DFT results

Task: estimate the r2SCAN meta-GGA result for zirconium monoarsenide (ZrAs) (P63/mmc).
Answer: enthalpy of formation -1.3 eV atom⁻¹